Computed values

According to r2SCAN, of the electrons alone, at long wavelengths, beta-dipotassium ditelluride [P6₃/mmc] has a birefringence of 0.534 and a refractive index of 2.154.
At the HSE06, of the electrons alone, at long wavelengths level, Ruddlesden–Popper Li₂Nb₂O₇Sr [Cmcm] shows a birefringence of 0.089 and a refractive index of 2.080.
At the r2SCAN, of the electrons alone, at long wavelengths level, NaBeBO3 [P63/m] shows a birefringence of 0.097 and a refractive index of 1.584.
According to HSE06, of the electrons alone, at long wavelengths, FrLaO2 [Pna21] has a birefringence of 0.015 and a refractive index of 1.760.
According to r2SCAN, of the electrons alone, at long wavelengths, SnWO4 [P213] has a birefringence of 0.000 and a refractive index of 2.062.
According to r2SCAN, of the electrons alone, KSb₂Te₄Tl [R3̄m] has a birefringence of 1.516 and a refractive index of 4.146.
According to r2SCAN, of the electrons alone, at long wavelengths, CsPPbS₄ [Pnma] has a birefringence of 0.325 and a refractive index of 2.229.
At the r2SCAN, of the electrons alone, at long wavelengths level, perovskite potassium zinc trifluoride shows a birefringence of 0.000 and a refractive index of 1.509. Measurements on it find a refractive index of 1.53 (at 589 nm).
According to r2SCAN, of the electrons alone, at long wavelengths, ClGeI [Pnma] has a birefringence of 0.578 and a refractive index of 2.355.
According to r2SCAN, of the electrons alone, at long wavelengths, Br₃Cl₂Sc [C2/m] has a birefringence of 0.645 and a refractive index of 2.067.
According to r2SCAN, of the electrons alone, BiCaK [P4/nmm] has a birefringence of 0.218 and a refractive index of 2.480.
At the r2SCAN, of the electrons alone, at long wavelengths level, BiSeCl [Pnma] shows a birefringence of 0.474 and a refractive index of 2.833.
At the r2SCAN, of the electrons alone, at long wavelengths level, Cl₂HfSe₂ [C2/m] shows a birefringence of 0.435 and a refractive index of 2.363.
At the r2SCAN, of the electrons alone level, ClTeY [P2₁/m] shows a birefringence of 0.399 and a refractive index of 2.140.
At the r2SCAN, of the electrons alone, at long wavelengths level, Li₂HfCl₆ (lithium hexachlorohafnate) [C2/m] shows a birefringence of 0.087 and a refractive index of 1.749.
At the r2SCAN, of the electrons alone level, Ba₂ClN [R3̄m] shows a birefringence of 0.160 and a refractive index of 2.175.
At the r2SCAN, of the electrons alone, at long wavelengths level, BiInLi₂Te₄ [I4̄2m] shows a birefringence of 0.720 and a refractive index of 3.316.
According to r2SCAN, of the electrons alone, at long wavelengths, LiPb₂RbTe₃ [R3m] has a birefringence of 0.757 and a refractive index of 3.086.
According to r2SCAN, of the electrons alone, at long wavelengths, Hg(IO₃)₂ (mercury diiodate) [P2₁] has a birefringence of 0.195 and a refractive index of 2.098.
At the r2SCAN, of the electrons alone, at long wavelengths level, SnTe₄Zr [Cmc2₁] shows a birefringence of 0.804 and a refractive index of 3.570.
According to r2SCAN, of the electrons alone, CHg₂NS [P1̄] has a birefringence of 1.882 and a refractive index of 3.009.
According to r2SCAN, of the electrons alone, at long wavelengths, Be₄NaP₃ [P4/mmm] has a birefringence of 0.386 and a refractive index of 2.776.
At the HSE06, of the electrons alone, at long wavelengths level, B₂K₂O₆Ti [R3̄m] shows a birefringence of 0.230 and a refractive index of 1.801.
At the r2SCAN, of the electrons alone level, CuKS [Pnma] shows a birefringence of 0.542 and a refractive index of 1.940.